Within r2SCAN+D4, C$_{3}$Cl$_{3}$N$_{3}$ (C2/c) is found to have a unit cell volume (Z = 4) of 614.9 Å³.
Within GGA-PBEsol, chalcopyrite CuAlS2 (I-42d) is found to have a unit cell volume of 289.2 Å³ and a number of atoms in the cell of 16.
W2Se3S (P63/mmc) was studied in r2SCAN+rVV10, where its unit cell volume equals 481.4 Å³, its number of formula units Z equals 4 and its volume per atom equals 20.06 Å³.
C$_{16}$H$_{16}$Se$_{2}$ (P2$_{1}$/c) was studied in r2SCAN+rVV10, where its unit cell volume (68 atoms) equals 635.8 Å³ and its volume per atom equals 9.350 Å³.